Computed values

Formula & Symmetry & Method & Result \\
\hline
BaFeGe2Mn4Sb & P4mm & DFT (r2SCAN) & surface energy of the most stable facet and termination 0.96 J m⁻²; Φ (lowest-energy face, lowest-energy termination) 2.84 eV \\
Sc6Se5 & C2/m & DFT (r2SCAN) & surface energy of the most stable facet and termination 0.46 J m⁻²; Φ (lowest-energy face, lowest-energy termination) 3.13 eV \\
Sc2Pt3Si2 & Pbam & DFT (r2SCAN) & surface energy of the most stable facet and termination 1.71 J m⁻² \\
CRu3Zr & Pm-3m & DFT (r2SCAN) & surface energy of the most stable facet and termination 2.34 J m⁻²; Φ (lowest-energy face, lowest-energy termination) 5.02 eV \\
Al4BaNa2Si4 & I4/mmm & DFT (r2SCAN) & surface energy of the most stable facet and termination 0.27 J m⁻²; Φ (lowest-energy face, lowest-energy termination) 2.29 eV \\
BiO5SrV & P-1 & r2SCAN+rVV10 & surface energy of the most stable facet and termination 0.62 J m⁻² \\